First-principles data

HSE run on Mo2O3, (10-11) film, about 10 Å thick, with S for the outermost O finished: workfunction = 5.75 eV
r²SCAN run on Ba13Bi11O36 (space group P-1), (212) surface, ending in 2 O over 4 O finished: workfunction = 4.67 eV
GGA-PBEsol run on Pt3Cu (space group P4/mmm), (110) surface, 3.9 Å film finished: workfunction = 5.67 eV
r²SCAN run on NaNpCO5 (space group Pmn21), (100) surface, 7.3 Å film (remark: doubtful: the cell isn't fully relaxed) finished: workfunction = 2.79 eV
r²SCAN run on V2CP MAX phase (space group P63/mmc), (10-11) surface, ending in V over C finished: workfunction = 3.38 eV
r²SCAN run on Lu2In (space group P63/mmc), (10-12) surface finished: workfunction = 3.63 eV
r2SCAN+SOC run on (110) VPd2Au2 surface (space group I4/mmm, #139), film thickness 3.9 Å finished: workfunction = 4.94 eV
rev-vdW-DF2 run on (110) TiMnRhGe surface (space group F-43m, #216), film thickness 12.6 Å finished: workfunction = 4.63 eV